formula	space group	case	method	remark	result
tetragonal Pd4CuAs2 (palladium copper arsenide)	#123	-	r2SCAN	-	unscreened free-electron (Drude) plasma energy 5.06 eV; lowest unscreened intraband plasma energy over electric-field directions 4.87 eV; first (lowest) plasmon energy 13.96 eV; plasmonic figure of merit −ε′/ε″ at 633 nm 0.31; solar absorptivity of the opaque material 40 %; daylight transmission at 10 nm thickness 33 %
orthorhombic SrAg2In5 intermetallic	#71	-	PET-MAD-S 1.6 (machine-learned potential)	-	E_f -0.3 eV per atom
SnTa2O6	C2/c	interstitial Sn	r2SCAN with HSE06 band edges	further charges may be stable	zero-phonon line energy E_ZPL for capture of an electron by the defect with charge +3 1.59 eV; E_rel (e⁻ capture at q = +3) 0.44 eV; mean phonon energy ħω for electron capture at q = +3 61 meV; lower-bound estimate of the Huang–Rhys parameter S for electron trapping in charge state +3 7.2; classical ΔE_b for nonradiative electron capture at charge +3 0.75 eV; PL peak position for radiative electron capture by the +3 charge state 1.15 eV
orthorhombic Ca4MgS5 (calcium magnesium sulfide)	#71	neutral calcium interstitial, 30-atom supercell	r2SCAN	-	largest atomic shift in the host crystal 2.397 Å
monoclinic Rb2H2Se	#15	-	HSE06+BSE	-	binding energy of the first direct exciton 0.923 eV; excitation energy of the lowest-lying bright excitonic state 3.310 eV; 589 nm refractive index with excitonic contributions included 2.193
tetragonal V5CoPt4 intermetallic	#123	-	r2SCAN	-	V–Co nearest-neighbor distance 2.53 Å; shortest Pt–Pt distance 2.70 Å; shortest V–V distance 2.70 Å
Sr4Ti3VN8	P4mm	-	revTPSS	-	crystal density 4.75 g cm⁻³; N(E_F) 0.11 per eV per atom
triclinic Cs3MnO3 (cesium manganese oxide)	#2	(011) slab, outermost layer Cs, subsurface Cs and Cs, from the bulk band edges	HSE06	The ionisation energy lies outside the usual range, so it may be wrong	surface electron affinity χ -0.7 eV
rhombohedral Sr3Rh2O6 (strontium rhodium oxide)	#167	-	r2SCAN	-	energy above the hull (EAH) 16 meV/atom; cohesive energy of the solid 5.13 eV per atom; crystal density 6.34 g cm⁻³
trigonal Ce2N2Se	#164	300 K	r2SCAN	-	κ_L along a in a single 100 nm grain 9.0 W m⁻¹ K⁻¹; κ_L ∥ b (within one 100 nm grain) 9.0 W m⁻¹ K⁻¹; single-grain lattice thermal conductivity κ_l (c axis, 100 nm grain) 5.3 W m⁻¹ K⁻¹
hexagonal TiAg2 intermetallic	#191	(10-11) slab, film 11.1 angstroms in thickness	HISS	-	DOS near E_F (about ±0.2 eV) 0.555 states/eV per atom
monoclinic Ag3GeP7	#11	600 K	r2SCAN	-	κ_L along a in a single 100 nm grain 0.97 W m⁻¹ K⁻¹; κ_L ∥ b (within one 100 nm grain) 0.97 W m⁻¹ K⁻¹; single-grain lattice thermal conductivity κ_l (c axis, 100 nm grain) 0.78 W m⁻¹ K⁻¹
rhombohedral Fe3IrSi4 (iron iridium silicide)	#146	-	r2SCAN	-	C11 344 GPa; C12 113 GPa; C13 119 GPa; C33 366 GPa; C44 109 GPa; C14 -21.2 GPa
InAs/GaAs0.25Sb0.75 on InAs(001)	-	-	HSE06 + spin-orbit coupling	-	conduction-band edge of the second layer above that of the first layer 0.596 eV; valence-band edge of the first layer above that of the second layer -0.519 eV; calculated E_g(first layer) 0.300 eV; calculated E_g(second layer) 0.377 eV
AgUVO6	P21/c	-	r2SCAN	-	C11 55.4 GPa; C12 38.6 GPa; C13 26.1 GPa; C22 153 GPa; C23 69.7 GPa; C33 136 GPa
trigonal TaPtSe4 (tantalum platinum selenide)	#164	periodic 2/2 multilayer	rev-vdW-DF2	-	E_f -0.5 eV per atom
Sr2ZrTiO6	Pm	-	r2SCAN	-	hole effective mass (harmonic mean over directions) 3.047 m0; maximum zone-centre vibrational frequency of the computational cell 833.8 1/cm; excess enthalpy over a mechanical mixture of P21/m SrTiO3 and P21/m SrZrO3 8.553 meV/atom
Pb3Ga3SbSi2O14	P321	-	r2SCAN	-	mean Bader basin volume V_Bader of Pb 21.5 Å³; mean Bader basin volume V_Bader of Ga 8.2 Å³; mean Bader basin volume V_Bader of Sb 8.7 Å³; mean Bader basin volume V_Bader of Si 2.9 Å³; mean Bader basin volume V_Bader of O 14.6 Å³
tetragonal Au8Al intermetallic	#139	-	HSE03	-	atomic volume 17 A^3/atom
orthorhombic CsPrZnTe3 (cesium praseodymium zinc telluride)	#63	300 K	r2SCAN+rVV10	-	κ_L along a in a single 100 nm grain 1.2 W m⁻¹ K⁻¹; κ_L ∥ b (within one 100 nm grain) 0.32 W m⁻¹ K⁻¹; single-grain lattice thermal conductivity κ_l (c axis, 100 nm grain) 0.74 W m⁻¹ K⁻¹
rhombohedral Na3TeO3F3	#146	-	HSE06	-	calculated E_gap 4.5 eV
film of DyH2(110) on ScB12(110)	-	-	r2SCAN+rVV10	-	interfacial work of separation 3.39 J/m²; d_min (film–substrate) 1.28 Å; contact potential V_c -2.08 eV
tetragonal Ti2Cu3 intermetallic	#129	-	r2SCAN	-	imaginary part of the interband dielectric function at 0.5 eV 30; imaginary part of the interband dielectric function at 0.75 eV 25; imaginary part of the interband dielectric function at 1 eV 31; imaginary part of the interband dielectric function at 1.25 eV 28; imaginary part of the interband dielectric function at 1.5 eV 33; imaginary part of the interband dielectric function at 2 eV 24
orthorhombic CsSr2OsO5 (cesium strontium osmium oxide)	#71	-	HSE06	-	calculated smallest valence-to-conduction band separation at the same k-point 2.66 eV